Computed values

Task: estimate the r2SCAN result for AgCaIn (space group P-62m).
Answer: volume of the conventional unit cell (Z = 3) 219.5 Å³

Q: What does r2SCAN give for TiBe2 (space group Fd-3m)?
A: The unit cell volume (Z = 8) is 265.9 Å³ and the volume per atom is 11.08 Å³.

Task: estimate the r²SCAN+D3(BJ) result for In2MoO8S (space group Cmmm).
Answer: unit cell volume (Z = 2) 261.7 Å³

Q: What does r2SCAN give for LiCu2VO4 (space group Pmn21)?
A: The cell volume V (Z = 2) is 177.9 Å³.

Task: estimate the r²SCAN+rVV10 result for MnO8Re2 (space group P-3m1).
Answer: cell volume (11 atoms) 173.2 Å³

Task: estimate the GFN1-xTB (tight binding) result for NiAs-type BeTe (space group P63/mmc).
Answer: volume of the unit cell 71.12 Å³, number of atoms in the cell 4 and volume per atom 17.78 Å³

Task: estimate the SevenNet-0+D3(BJ) (machine-learned potential) result for WMoS3Se (space group Cm).
Answer: conventional cell volume 431.1 Å³, number of formula units Z 4 and volume per atom 17.96 Å³

Task: estimate the r2SCAN result for RhZn7 (space group Fm-3m).
Answer: unit cell volume 438.7 Å³ and number of formula units Z 4